First-principles data

CsSbTe2 (R3m)
functional: vdW-DF2
volume of the conventional unit cell (hexagonal axes): 537.9 Å³
number of formula units Z: 3

ThAs2 (P4/nmm)
functional: r2SCAN+SOC
volume of the conventional unit cell (Z = 2): 145.4 Å³
volume per atom: 24.23 Å³

zinc-blende Si0.5Ge0.5 (F-43m)
functional: AM05
volume of the conventional unit cell (8 atoms): 173.6 Å³

AgGa2S3I (Cm)
functional: r2SCAN meta-GGA
volume of the conventional unit cell: 345.6 Å³
number of atoms in the cell: 14
volume per atom: 24.69 Å³

NiRuAs4 (P2/m)
functional: r2SCAN meta-GGA
volume of the conventional unit cell: 99.84 Å³
number of atoms in the cell: 6

TaRuFeAl (F-43m)
functional: r2SCAN+rVV10
volume of the conventional unit cell: 217.9 Å³
number of formula units Z: 4
volume per atom: 13.62 Å³

Hf8Ru3Pt (P4/mmm)
functional: PET-OMat-S (machine-learned potential)
volume of the conventional unit cell (12 atoms): 225.9 Å³
volume per atom: 18.83 Å³

AuSiP (R3m)
functional: optB86b-vdW
volume of the conventional unit cell (hexagonal axes, Z = 3): 182.8 Å³

Na2Ni3Se4 (Fmmm)
functional: PBE0
volume of the conventional unit cell (36 atoms): 744.3 Å³

ordered CdS0.75Se0.25 (Pm)
functional: HSE06 hybrid DFT
volume of the conventional unit cell: 211.1 Å³
number of atoms in the cell: 8

FePt2Pd (P4/mmm)
functional: EAM (force field)
remark: not the ground state
volume of the conventional unit cell (4 atoms): 55.45 Å³

Li2MnBr4 (Cmmm)
functional: r2SCAN+U
volume of the conventional unit cell (Z = 2): 334.7 Å³
volume per atom: 23.91 Å³